DFT results

According to r2SCAN+U, Zn2FeIrO6 (P21/c) has a formation energy of -1.35 eV per atom. At the GGA-PBEsol level, hexagonal Pd2Au3In3 (P-62m) shows a lowest optical phonon at the zone centre (negative if imaginary) of 35.95 cm⁻¹. At the r2SCAN+rVV10 level, rhombohedral BeAl5C2N3 (R3m) shows a density of 3.10 g/cm³, an energy above competing phases of 52 meV/atom and a cohesive energy of 5.75 eV/atom. At the r2SCAN+rVV10 level, orthorhombic Ag2BaSnSe4(100)/trigonal Si3N4(10-10) shows a work of separation of 1.28 J/m², a shortest distance across of 2.14 Å and an interface dipole of -1.10 eV. According to r²SCAN, orthorhombic Sr3Pt3Ga8 (Immm) has a permittivity at 633 nm (ε1) of -1.2 and a permittivity at 633 nm (ε2) of 24. According to HSE06+SOC, holes in rhombohedral MgHgSeS (R3m) has a highest power factor over relaxation time (with a coefficient of at least 100 microvolt per K, 600 K) of 15 ×10¹⁰ W/(m K² s). According to HSE06, the (101) surface of tetragonal BaMgBiF (P4/nmm) (terminated by Ba over MgF, from the bulk band edges) has a surface electron affinity of 1.47 eV. According to r²SCAN, tetragonal Zn2GaAl9 (P4/mmm) has an elastic constant (C11) of 133 GPa, an elastic constant (C12) of 65.0 GPa, an elastic constant (C13) of 65.1 GPa, an elastic constant (C33) of 132 GPa, an elastic constant (C44) of 36.9 GPa and an elastic constant (C66) of 35.3 GPa. According to PBEsol+DMFT, palladinite (PdO) has a largest lasting moment of a d shell in the paramagnet of 0.054 μB, a largest instantaneous moment of a d shell of 0.859 μB and a mass enhancement of the quasiparticles of 1.194. According to r²SCAN, the (100) surface of BaPdF5 (C2/c) (ending in F over F and BaPdF) has a filled surface states above valence top of 0.39 eV and a tensile surface stress averaged over directions of 1.1 N/m. At the HSE06+SOC level, holes in NH6PO4 (I-42d) (remark: The holes are so heavy that they may hop rather than move in bands, which the calculation assumes) shows a Seebeck coefficient at 300 K (doping 1e+18 per cm³) of 802 μV/K, a Seebeck coefficient at 300 K (doping 1e+19 per cm³) of 604 μV/K, a Seebeck coefficient at 300 K (doping 1e+20 per cm³) of 406 μV/K and a Seebeck coefficient at 300 K (doping 1e+21 per cm³) of 214 μV/K. At the r²SCAN level, monoclinic Sc3Ni4Al2 (C2/m) shows a bulk modulus of 108 GPa. At the HSE06 level, tetragonal Sr2RhVO6 (I4/m) shows a computed least direct gap of 1.67 eV. At the r2SCAN+rVV10 level, monoclinic C12H12CoS (C2) shows an energy above hull of 180 meV/atom, a cohesive energy of 4.95 eV/atom and a density of 1.65 g/cm³. According to LDA, hexagonal Mo4GaGeC2 (P-6m2) (uniaxial strain ε = -4.5% along [0001]) has a density of states within about 0.2 eV of the Fermi level of 0.526 states/eV per atom. At the r²SCAN level, tetragonal Ti5Mo (P4/mmm) shows a resistivity times mean free path along worst axis of 23.7 ×10⁻¹⁶ Ω m². According to r2SCAN+SOC, the point defect Zr_Sn in ζ′-Au5Sn (substituted fraction x = 1/4) has a substitution energy of -1.95 eV. At the r²SCAN level, the (311) surface of cubic Si3As4 (P-43m) (remark: may be polar) shows a surface energy of 0.86 J/m². At the r2SCAN+U level, Cu5Ta3O10 (C2/m) shows a volume of 13.5 Å³ per atom. According to GGA-PBEsol, MnGa (P213) has a lowest optical phonon at the zone centre (negative if imaginary) of 78.28 cm⁻¹. According to PET-OMAD-S (machine-learned potential), rhombohedral NaTaN2 (R-3m) has a shear modulus (Hill average) of 92.94 GPa, a Young's modulus (Hill average) of 227.1 GPa, an elastic constant C11 of 398.2 GPa, an elastic constant C12 of 92.52 GPa, an elastic constant C13 of 36.77 GPa and an elastic constant C33 of 190.4 GPa. At the r2SCAN+U and HSE06 level, tetragonal NiCoMnF6 (P4_2nm) shows a largest shear thickness coupling k2 of 0.0 %, a largest clamped film e31f of 0.02 C/m² and a largest harvesting figure of 0.01 GPa. According to HSE06, cubic La7AgMn8O24 (Pm-3m) has a computed gap of one spin of 4.57 eV. According to DD-RSH-CAM with spin-orbit coupling, cubic MgZn7Se8 (F-43m) has a computed band gap of 3.02 eV.